Simulation summary

| Crystal | Space group | Case | Functional | Remark | HSE06 depth of the defect's deepest level from the nearer band edge [eV] | EC − ED of the dopant (HSE06) [eV] |
|---|---|---|---|---|---|---|
| monoclinic CdMg₅S₆ | C2/m | Cl on the S site (ClS) | a hydrogen-like model (on r²SCAN's band mass) | a hydrogen-like estimate | 0.02 | 0.02 |